Simulation summary

formula & space group & functional & result \\
\hline
La2InO2 & I4/mmm, tetragonal & r2SCAN+SOC & volume of the conventional unit cell (10 atoms) 244.6 Å³ \\
Mn3O4 & Fdd2, orthorhombic & DFT (PBEsol) & unit-cell volume 603.5 Å³; number of atoms in the cell 56 \\
NiCo8Rh15S32 & C2/m, monoclinic & hybrid DFT (HSE06) & cell volume V 1933 Å³; number of atoms in the cell 112; volume per atom 17.26 Å³ \\
RbK2CrO4 & Fmm2, orthorhombic & r2SCAN+U & cell volume 586.9 Å³; number of formula units Z 4; volume per atom 18.34 Å³ \\